Formula & Symmetry & Functional & Result \\
\hline
Al5CoNi & Cm, #8 & MACE-MPA-0 (machine-learned potential) & cell volume 196.6 Å³; number of formula units Z 2 \\
AgAl3Cu2 & P4/mmm, #123 & DFT-PBEsol & cell volume (6 atoms) 84.72 Å³ \\
CoNi2 & Cmcm & EAM (force field) & cell volume (Z = 4) 131.8 Å³; volume per atom 10.98 Å³ \\
GaRhSb & F-43m, #216 & PET-OMat-S (machine-learned potential) & cell volume 236.5 Å³; number of atoms in the cell 12 \\
As4In5P & I4/mmm, #139 & DFT-r2SCAN & cell volume 450.4 Å³; number of formula units Z 2 \\
ScRhH3 & Pnma & DFT-r2SCAN & cell volume (20 atoms) 172.2 Å³; volume per atom 8.610 Å³ \\
BClMg2N2 & Pbca, #61 & DFT-r2SCAN & cell volume (48 atoms) 684.0 Å³ \\
HORb & Cmc21, #36 & DFT (LDA) & cell volume (Z = 4) 169.2 Å³; volume per atom 14.10 Å³ \\
P12PrRu4 & Im-3, #204 & B3LYP & cell volume (34 atoms) 543.0 Å³ \\
CsRb2S4Ta & P213, #198 & DFT-HSE06 & cell volume (Z = 4) 1109 Å³ \\
N7Ti8 & Fm-3m, #225 & DFT-r2SCAN & cell volume (Z = 4) 603.6 Å³; volume per atom 10.06 Å³ \\
CsCl-type CoFe & - & DFT-PBEsol & cell volume (2 atoms) 21.97 Å³ \\
Au2Mn & I4/mmm, #139 & vdW-DF-cx & cell volume 96.91 Å³; number of atoms in the cell 6 \\
BiCaIn2P & P63mc, #186 & PBE+D4 & cell volume (Z = 2) 294.6 Å³; volume per atom 29.46 Å³ \\
AsSe4Te & C2/m, #12 & vdW-DF-cx & cell volume 291.5 Å³; number of atoms in the cell 12; volume per atom 24.29 Å³ \\
chromium(II) fluoride & P21/c, #14 & BEEF-vdW & cell volume (Z = 2) 85.14 Å³ \\
CNZr3 & R-3, #148 & SOGGA & cell volume (hexagonal axes, 30 atoms) 435.0 Å³ \\
Al2GeSSe3Sn & Cm, #8 & OFR2 & cell volume 373.8 Å³; number of formula units Z 2 \\
O'3-sodium nickel oxide & C2/m, #12 & r²SCAN+U+rVV10 & cell volume 77.76 Å³; number of atoms in the cell 8; volume per atom 9.720 Å³ \\
CdTi2O5 & Cmcm & DFT-r2SCAN & cell volume (Z = 4) 369.9 Å³ \\
CdHgSSe & R3m, #160 & MACE-MPA-0 (machine-learned potential) & cell volume (hexagonal axes) 687.9 Å³; number of formula units Z 6 \\
Mn3O6W & R-3, #148 & DFT-r2SCAN & cell volume (hexagonal axes) 702.0 Å³; number of atoms in the cell 60; volume per atom 11.70 Å³ \\
α-tin monosulfide & - & DFT-r2SCAN & cell volume (Z = 4) 204.2 Å³ \\
MgO4Ti2 & Fd-3m, #227 & DFT-PBEsol & cell volume 599.2 Å³; number of atoms in the cell 56; volume per atom 10.70 Å³ \\
NaNi2S2 & P-3m1, #164 & DFT-r2SCAN & cell volume 79.65 Å³; number of atoms in the cell 5 \\
Cl3FMnTl2 & Immm, #71 & r²SCAN+U+rVV10 & cell volume 342.0 Å³; number of atoms in the cell 14 \\
GaGeMn2Ni2 & P-6m2, #187 & DFT-r2SCAN & cell volume (Z = 1) 78.00 Å³ \\
NiO3Pt & P21/c, #14 & r²SCAN+U & cell volume (Z = 8) 414.4 Å³ \\
La2LiO6Ta & P21/c, #14 & DFT-PBEsol & cell volume 254.2 Å³; number of atoms in the cell 20 \\
Cr5P6V5 & Amm2, #38 & DFT-r2SCAN & cell volume 384.3 Å³; number of atoms in the cell 32 \\
HfSi6Ti2 & C222, #21 & DFT-r2SCAN & cell volume 264.7 Å³; number of atoms in the cell 18; volume per atom 14.71 Å³ \\
La2PtRu3 & R-3m, #166 & DFT-r2SCAN & cell volume (hexagonal axes, Z = 3) 343.8 Å³ \\